Simulation summary

Compound & Space group & System & Functional & Remark & Result \\
\hline
Fe-Ga compound Fe$_{8}$Ga & I4/mmm & - & r2SCAN & - & fractional change in magnetic moment per fractional change in volume 0.63; bulk modulus of elasticity 161 GPa \\
francium palladium carbide Fr$_{2}$PdC$_{2}$ & P-3m1 & - & r2SCAN & - & n-type DOS effective mass 0.98 m_0; conduction band effective density of states N$_{c}$ at 300 K 2.4e+19 cm⁻³; energy difference between the first and second conduction bands 0.00 eV; hole eff. mass 0.77 m_0; hole density-of-states effective mass 5.5 m_0; effective density of states for holes at T = 300 K 3.3e+20 cm⁻³ \\
mercury indium gallium selenide HgInGa$_{4}$Se$_{8}$ & P-42m & - & PBEsol & doubtful & cell parameter along the c axis 11.55 Å \\
LaScO$_{3}$ (001)–Ni (111) interface & - & - & r2SCAN+rVV10 & - & interfacial separation 1.74 Å \\
iron fluoride Fe$_{9}$F$_{29}$ & P6$_{3}$/m & - & r2SCAN+U & - & bulk modulus B 21 GPa \\
HInO$_{4}$Se & P-1 & Zn dopant on an In site (ZnIn), 2i site at (0.31, 0.69, 0.49), under the growth conditions most favorable for the defect & r2SCAN with HSE06 band edges & further charges may be stable & defect formation energy at mid-gap 0.50 eV \\
orthorhombic ZnSiN2 & Pna21 & Zn vacancy, in the growth that favours it most & r2SCAN with HSE06 band edges & further charges may be stable & defect formation energy at mid-gap 3.17 eV \\
BaSnO2 & Pmmn & - & HSE06+BSE & - & exciton binding energy (lowest direct state) 0.851 eV; lowest bright exciton energy 1.308 eV; energy at which optical absorption first reaches 10 per micrometre 1.231 eV \\
Ba8IrAu3 & C222 & - & r2SCAN & - & formation enthalpy -0.5 eV atom⁻¹ \\
As$_{2}$O$_{8}$Zn$_{3}$ & P2$_{1}$/c & - & HSE06 & - & computed energy gap 4.2 eV \\
titanium tantalum nitride TiTaN & P4/nmm & double counting: following, bands: r2scan, kelvin: 600 & r2SCAN+DMFT at 600 K, paramagnetic & - & DMFT gap in the paramagnetic phase 0.0 eV; ratio of the DMFT effective mass to the band mass 1.06; long-time μ$_{loc}$ (DMFT) 0.06 μ_B; DMFT instantaneous local magnetic moment 1.445 μ_B \\
Ni-Zn compound Ni$_{4}$Zn & R-3m & (10-11)-oriented surface, 4.3-Å-thick slab & PBEsol & doubtful: the cells may differ in a second way, such as a distortion that only some of them made, so their differences needn't come from the stated change & E$_{vac}$ − E$_{F}$ 4.9 eV \\
GdK$_{3}$P$_{2}$S$_{8}$ & P2$_{1}$ & - & r2SCAN+rVV10 & - & μ_0M_s 0.23 T \\
Mg6ZrO8 & Fm-3m & Mg on Zr's site & HSE06 & The perfect crystal gains by a distortion that a defect or a carrier set off in another calculation, so it is probably unstable at 0 K, and these numbers are for the undistorted form & (0/-) thermodynamic transition level above the valence band edge 0.78 eV; (0/-) thermodynamic transition level below the conduction band edge 5.43 eV; (-/2-) thermodynamic transition level above the valence band edge 1.52 eV; (-/2-) thermodynamic transition level below the conduction band edge 4.69 eV \\
manganese rhodium antimonide Mn$_{5}$Rh$_{6}$Sb & Immm & - & r2SCAN & - & 5p orbital population per Sb atom (occupied states) 3.3; DOS-weighted average of E − E$_{F}$ over occupied Sb 5p states -4.94 eV \\
Ag6AuBi & P-6m2 & - & r2SCAN & - & nearest-neighbour spacing d(Ag–Ag) 2.85 Å; NN Ag–Au separation 2.97 Å; NN Ag–Bi separation 3.00 Å \\